When orthorhombic BiSnK$_2$(010) surface (Pbcm, orthorhombic) is calculated with r2SCAN+rVV10, the WF is 1.69 eV.
When cubic GaZrPd$_2$(110) surface (Fm$\bar{3}$m, cubic) (GaZrPd2-terminated, with GaZrPd2 beneath) is calculated with r2SCAN, the WF is 3.95 eV.
We ran r2SCAN on the (100) surface of BaCaSb (P4/nmm) (7.4 Å film) and found that its WF is 2.80 eV.
We ran LDA on trigonal Pt$_2$Ir(10$\bar{1}$0) surface (P$\bar{3}$m1, trigonal) (film 12.0 angstroms in thickness) and found that its WF is 5.79 eV.
When B27-TiB(110) surface (film 8.1 angstroms in thickness) is calculated with MVS, the WF is 3.88 eV.
When the (10-10) surface of eta-MgZn2 (P63/mmc) (ending in Mg2Zn over 2 Zn) is calculated with r2SCAN, the WF is 3.99 eV.
We ran r2SCAN on the (101) surface of GdAg2Si2 (I4/mmm) (ending in half a plane of Gd over Ag) and found that its WF is 2.79 eV.
We ran RPBE on hexagonal BiZnCs(0001) surface (P$\bar{6}$m2, hexagonal) and found that its WF is 1.31 eV.
We ran r2SCAN on orthorhombic In$_4$PtIrBa$_2$(010) surface (Amm2, orthorhombic) (In4PtIrBa2-terminated, with In4PtIrBa2 beneath) and found that its WF is 3.44 eV.
We ran r2SCAN on orthorhombic MoP$_2$(010) surface (Cmc2$_1$, orthorhombic) (P-terminated, with Mo beneath) and found that its WF is 4.89 eV.
When trigonal Pt$_7$Ni$_2$(2$\bar{1}$$\bar{1}$1) surface (P$\bar{3}$1m, trigonal) is calculated with r2SCAN, the WF is 5.45 eV.
When monoclinic InSc$_6$S$_3$(001) surface (P2$_1$/m, monoclinic) (terminated by a half-occupied layer of Sc, with a half-occupied layer of S, a half-occupied layer of Sc, a half-occupied layer of Sc, a half-occupied layer of S, a half-occupied layer of Sc and In beneath) is calculated with r2SCAN, the WF is 3.33 eV.
When the (110) surface of Y2RuNi (Fm-3m) (9.5 Å film) is calculated with HSEsol, the WF is 3.45 eV.
We ran r2SCAN on tetragonal Al$_6$MoZr(111) surface (P4/mmm, tetragonal) and found that its WF is 4.14 eV.
When trigonal Al$_3$Cu$_2$(11$\bar{2}$0) surface (P$\bar{3}$m1, trigonal) (film 8.2 angstroms in thickness) is calculated with PBEsol, the WF is 4.49 eV.
We ran r2SCAN on the (100) surface of NaPd5Si2 (I4/mmm) and found that its WF is 4.24 eV.
When the (111) surface of MgRh2PdBi2 (Cmmm) is calculated with r2SCAN, the WF is 4.01 eV.
We ran r2SCAN on the (100) surface of Pt5InSi (P4/mmm) (ending in Pt2In over Pt3Si) and found that its WF is 4.69 eV.
We ran r2SCAN on cubic Hf$_3$YO(211) surface (Pm$\bar{3}$m, cubic) and found that its WF is 3.49 eV.
We ran r2SCAN on hexagonal Cr$_5$Si$_3$B(10$\bar{1}$1) surface (P6$_3$/mcm, hexagonal) (Cr$_2$B-terminated, with CrSi beneath) and found that its WF is 4.14 eV.
When hexagonal PdTe(10$\bar{1}$0) surface (film 10.8 angstroms in thickness) is calculated with rev-vdW-DF2, the WF is 4.92 eV.
We ran r2SCAN on tetragonal Zn$_2$AgSc$_3$(101) surface (P4/mmm, tetragonal) (ScZn-terminated, with ScAg beneath) and found that its WF is 3.53 eV.
We ran r2SCAN+D3(BJ) on a nanosheet of orthorhombic ZrSe$_5$ (Cmcm, orthorhombic) (1L) and found that its WF is 5.16 eV.
We ran r2SCAN on tetragonal Cu$_3$Y$_2$Ca(001) surface (P4/mmm, tetragonal) (Cu-terminated, with Y beneath) and found that its WF is 4.25 eV.